Hg2Co3O8 [P-1, No. 2] | r2SCAN+U | magnetic moment: 0.08 μB/atom
CoSb2O6 [P321] | r2SCAN+U | magnetic moment: 0.11 μB/atom